compound & symmetry & case & method & remark & binding energy of one added Mg atom [eV] \\
\hline
Fe₅AlSi₄ & P4/mmm & magnesium in an interstitial position (Mgᵢ) & DFT (r2SCAN) & with one Si atom pushed out of its site, with the framework broken & -7.32 \\